Computed values

With r2SCAN shifted to the HSE06 gap, we obtain for TlBO2 (space group P41) an onset of direct absorption at 1 per μm of 4.00 eV, a calculated onset above band gap of 0.22 eV, an onset of direct absorption at 10 per μm of 4.15 eV, a direct absorption at 589 nm of 0.00 per μm and an efficiency of an ideal solar cell 0.5 μm thick by direct absorption of 0.0 %.
With r2SCAN shifted to the HSE06 gap, we obtain for Cr2LuNaO8 (space group I-4m2, tetragonal) an onset of direct absorption at 1 per μm of 3.61 eV, a calculated onset above band gap of 0.16 eV, an onset of direct absorption at 10 per μm of 4.02 eV, a direct absorption at 589 nm of 0.00 per μm and an efficiency of an ideal solar cell 0.5 μm thick by direct absorption of 0.8 %.
Calculations on C32H26N2 (space group P-1, triclinic) with r2SCAN+rVV10 shifted to the HSE06 gap yield an onset of direct absorption at 1 per μm of 3.20 eV, a calculated onset above band gap of 0.02 eV, an onset of direct absorption at 10 per μm of 3.35 eV, a direct absorption at 589 nm of 0.00 per μm and an efficiency of an ideal solar cell 0.5 μm thick by direct absorption of 2.2 %.
With r2SCAN shifted to the HSE06 gap, we obtain for Ba3SrCa2W2O12 (space group P1) an onset of direct absorption at 1 per μm of 4.77 eV, a calculated onset above band gap of 0.34 eV, an onset of direct absorption at 10 per μm of 4.94 eV, a direct absorption at 589 nm of 0.00 per μm and an efficiency of an ideal solar cell 0.5 μm thick by direct absorption of 0.0 %.
With r2SCAN+U shifted to the HSE06 gap, we obtain for La2MnO6Ti (space group P2_1/c, monoclinic) an onset of direct absorption at 1 per μm of 3.42 eV, a calculated onset above band gap of 0.18 eV, an onset of direct absorption at 10 per μm of 3.62 eV, a direct absorption at 589 nm of 0.00 per μm and an efficiency of an ideal solar cell 0.5 μm thick by direct absorption of 1.6 %.
With r2SCAN+rVV10 shifted to the HSE06 gap, we obtain for C3H5N9O3 (space group P2_1, monoclinic) an onset of direct absorption at 1 per μm of 4.77 eV, a calculated onset above band gap of 0.01 eV, an onset of direct absorption at 10 per μm of 4.92 eV, a direct absorption at 589 nm of 0.00 per μm and an efficiency of an ideal solar cell 0.5 μm thick by direct absorption of 0.0 %.
Calculations on C15H14Br2O4 (space group P-1) with r2SCAN+rVV10 shifted to the HSE06 gap yield an onset of direct absorption at 1 per μm of 3.43 eV, a calculated onset above band gap of 0.04 eV, an onset of direct absorption at 10 per μm of 3.43 eV, a direct absorption at 589 nm of 0.00 per μm and an efficiency of an ideal solar cell 0.5 μm thick by direct absorption of 1.5 %.
With r2SCAN+rVV10 shifted to the HSE06 gap, we obtain for C14H10N4S2 (space group P2_1/c, monoclinic) an onset of direct absorption at 1 per μm of 2.89 eV, a calculated onset above band gap of 0.04 eV, an onset of direct absorption at 10 per μm of 2.91 eV, a direct absorption at 589 nm of 0.00 per μm and an efficiency of an ideal solar cell 0.5 μm thick by direct absorption of 5.0 %.